Calculated properties

Compound  Space group  Case  Theory  Result
Hg$_3$ZnSeTe$_3$  Pmm2  under biaxial strain of +1.6% in the (001) plane  PET-OMAD-S (machine-learned potential)  lowest optical phonon frequency at Γ (imaginary shown as negative) 19.38 cm-1
Ca$_3$Ru  Cmcm  -  r²SCAN+rVV10  heat of formation 0.15 eV per atom